Simulation summary

Formula & Symmetry & Case & expt. & Theory & Remark & Result \\
\hline
Zr₂Zn₂In & P4/mbm, tetragonal & - & - & r2SCAN & - & EFG V_zz (Zr) 9.73 ×10²¹ V/m²; asymmetry parameter of the electric field gradient at Zr 0.04; magnitude of the Zr quadrupole coupling constant 41.4 MHz; highest NQR transition frequency for Zr 12.4 MHz; EFG V_zz (Zn) -2.19 ×10²¹ V/m²; asymmetry parameter of the electric field gradient at Zn 0.80 \\
RhPoBr & C2/m, monoclinic & - & - & r2SCAN+rVV10 & - & effective mass of electrons 0.38 mₑ \\
Au₂InGa₂ & P6₃/mmc, hexagonal & - & - & r2SCAN & - & ΔH_f -0.27 eV/atom \\
SrCoNi₃O₈ & R-3m, rhombohedral & - & - & PBEsol & without LO-TO splitting & highest optical phonon frequency at Γ 609 cm-1 \\
nickel monogermanide (NiGe) & P2₁3, cubic & - & - & r2SCAN & - & ρ 8.555 g/cc; average nearest-neighbor distance 2.424 Å; lattice constant a 4.672 Å; mean distance between the germanium site and the 7 closest atoms 2.504 Å \\
Mg₂NiZn & Imm2, orthorhombic & - & - & r2SCAN & - & plasma energy ħω_p 5.56 eV; RMS Fermi velocity 7.02 ×10⁵ m/s; ρ·λ 11.5 ×10⁻¹⁶ Ω m²; lowest Drude plasma frequency 5.20 eV; max. plasma freq. 5.96 eV; best-axis ρλ 10.6 ×10⁻¹⁶ Ω m² \\
Li₄PdIrO₆ & C2, monoclinic & - & - & HSE06 & - & calculated minimum direct energy gap 1.52 eV \\
SrAg2Ge2 & I4/mmm & - & - & r2SCAN & - & TCR at 300 K 0.35 % per K; specific electrical resistance at 77 K 2.4 μΩ·cm; 8 nm wire resistivity at 300 K along the best of three axes 22 μΩ·cm; electronic mean free path λ at T = 300 K weighted by contribution to the current 12 nm; transport relaxation time τ_tr (Drude model, 300 K) 13 fs; electronic contribution to the thermal conductivity at 300 K (Wiedemann–Franz law) 56 W/(m·K) \\
Hf₂ZrPd₃ & Cmmm, orthorhombic & - & - & r2SCAN & - & EFG V_zz (Hf) 2.74 ×10²¹ V/m²; asymmetry parameter of the electric field gradient at Hf 0.98; magnitude of the Hf quadrupole coupling constant 223 MHz; highest NQR transition frequency for Hf 42.9 MHz; EFG V_zz (Zr) -1.44 ×10²¹ V/m²; asymmetry parameter of the electric field gradient at Zr 0.34 \\
CaNb2Ru3 & P4/mmm & - & - & r2SCAN & - & magnitude of the Nb quadrupole coupling constant 13.1 MHz; highest NQR transition frequency for Nb 2.18 MHz \\
LaCoCuSi₂ & I-4m2, tetragonal & - & - & r2SCAN & - & ΔH_f -0.59 eV/atom \\
La₁₂Fe₆Ge & Im-3, cubic & - & - & r2SCAN & - & orbital-resolved DOS at E_F for La 5d (eV⁻¹ per La atom) 0.92; orbital-resolved DOS at E_F for La 4f (eV⁻¹ per La atom) 0.10; orbital-resolved DOS at E_F for Fe 3d (eV⁻¹ per Fe atom) 0.66; orbital-resolved DOS at E_F for Ge 4s (eV⁻¹ per Ge atom) 0.052; orbital-resolved DOS at E_F for Ge 4p (eV⁻¹ per Ge atom) 0.27 \\
Ag₃AuO₂ & R-3m, rhombohedral & - & - & HSE06 & - & calculated E_gap 1.57 eV \\
ordered In₀.₅Al₀.₅P & P-4m2, tetragonal & Mg_In, at the defect's most favorable μ limit & - & r2SCAN with HSE06 band edges & - & E_form at the VBM (q = +1) 1.93 eV; E_form at the VBM (q = 0) 1.38 eV; E_form at the VBM (q = -1) 1.45 eV \\
SnTaNbO₆ & Cm, monoclinic & (001) biaxial strain, ε = +1% & - & PBEsol & - & average volume per atom 14.5 Å³ per atom \\
CaNbNO₂ & P4mm, tetragonal & - & - & r2SCAN & doubtful: two programs disagree under PBEsol & average linear thermal expansion coefficient at 300 K 4.934 ppm/K \\
NaLi₃ZnTeO₆ & C2, monoclinic & - & - & HSE06 & - & calculated minimum direct energy gap 4.84 eV; calculated band gap with SOC 4.66 eV; calculated minimum direct band gap with spin-orbit coupling 4.85 eV \\
P21 Te2O5(001) on P63mc BeO(0001)A & - & - & - & r2SCAN+rVV10 & - & work of separation W_sep 1.64 J m-2; shortest nearest-neighbor distance across the interface 1.53 Å; interface dipole 1.35 eV \\
MgCdTe2 & Amm2 & - & - & r2SCAN + spin-orbit coupling & - & SOC-induced valence-band spin splitting 0.00 meV; linear-in-k valence-band spin-splitting parameter 0.14 eV Å; SOC-induced conduction-band spin splitting 0.00 meV; CB spin-splitting coefficient α 0.18 eV Å \\
Li₂ScNpF₈ & C2, monoclinic & - & - & r2SCAN & - & ΔH_f -3.85 eV/atom \\
alpha-stannous selenide & - & Seᵢ & - & r2SCAN+rVV10 with HSE06 band edges & further charges may be stable & 300 K emission peak width (FWHM) for capture of a VBM hole by the -2 charge state 0.29 eV \\
strontium chromate(VI) (SrCrO₄) & I4₁/amd, tetragonal & - & SrCrO4 (monoclinic, P21/c): density 3.84 g/cm³ & r2SCAN & - & shear modulus G 20.5 GPa; modulus of elasticity 55.9 GPa; Poisson coefficient 0.36; ρ 3.65 g/cc; modulus of hydrostatic compression 65.2 GPa; elastic anisotropy index Aᵁ 17 \\
CoTe6O13 & P-1 & - & - & r2SCAN+U & - & mean on-site interatomic force constant (IFC) for Co 133 N/m; mean on-site interatomic force constant (IFC) for Te 391 N/m; mean on-site interatomic force constant (IFC) for O 194 N/m \\
Sc₃HfAg₄ & I4/mmm, tetragonal & I4/mmm ordering, 50% unlike pairs & - & r2SCAN & - & ΔH_f -0.17 eV/atom \\